Computed values

Calculations on the SrSn2As2(0001)/CeO2(111) interface with r²SCAN+rVV10 yield a minimum distance across the interface d_min of 2.15 Å and a potential step due to the interface dipole of -0.53 eV.
Calculations on the Nb3Sn(110)/InF3(10-14) interface with r²SCAN+rVV10 yield a minimum distance across the interface d_min of 1.99 Å and a potential step due to the interface dipole of -2.95 eV.
With r²SCAN+rVV10, we obtain for the FePt(100)/cubic ZnS(110) interface a minimum distance across the interface d_min of 2.30 Å and a potential step due to the interface dipole of -0.635 eV.
With r²SCAN+rVV10, we obtain for P-3m1 Ag2F(10-10) on Pn-3m SiC2N4(100) a minimum distance across the interface d_min of 1.61 Å.
With r²SCAN+rVV10, we obtain for the Sb2Te(0001)/ScAl3N4(010) [wurtzite (11-20)] interface a minimum distance across the interface d_min of 2.23 Å and a potential step due to the interface dipole of 0.68 eV.
Calculations on Pbca HfO2(010) on P21/c Sr2B2O5(101) with r²SCAN+rVV10 yield a minimum distance across the interface d_min of 1.50 Å.
With r²SCAN+rVV10, we obtain for the Sb(01-15)/BaZrO3(100) interface a minimum distance across the interface d_min of 2.05 Å and a potential step due to the interface dipole of 1.64 eV.
Calculations on the WTe2(001)/AlGaN2(010) [wurtzite (10-10)] interface with r²SCAN+rVV10 yield a minimum distance across the interface d_min of 3.11 Å and a potential step due to the interface dipole of -0.31 eV.
With r²SCAN+rVV10, we obtain for the TiW(100) [bcc (100)]/Ag2BaSnS4(001) interface a minimum distance across the interface d_min of 2.37 Å and a potential step due to the interface dipole of -0.999 eV.
With r²SCAN+rVV10, we obtain for the LaRu2(100)/Ca3Ti2O7(100) interface a minimum distance across the interface d_min of 1.97 Å and a potential step due to the interface dipole of 1.51 eV.
Calculations on the Pb(100)/SiS2(010) interface with r²SCAN+rVV10 yield a minimum distance across the interface d_min of 3.55 Å and a potential step due to the interface dipole of 0.0946 eV.
With r²SCAN+rVV10, we obtain for the HoHg(111)/BeO(10-10) interface a minimum distance across the interface d_min of 2.32 Å and a potential step due to the interface dipole of -0.241 eV.
Calculations on the ZrNi3(10-11)/Th3N4(0001) interface with r²SCAN+rVV10 yield a minimum distance across the interface d_min of 1.93 Å and a potential step due to the interface dipole of 1.26 eV.
With r²SCAN+rVV10, we obtain for the KH(100)/Si(100) interface, lattice match 3 a minimum distance across the interface d_min of 1.53 Å and a potential step due to the interface dipole of -1.98 eV.
Calculations on C2/m CuAl(11-2) on P21/c Ba3P14(011) with r²SCAN+rVV10 yield a minimum distance across the interface d_min of 2.22 Å.
With r²SCAN+rVV10, we obtain for the BaNb7O9(001)/Na4OI2(001) interface a minimum distance across the interface d_min of 2.93 Å and a potential step due to the interface dipole of 0.06 eV.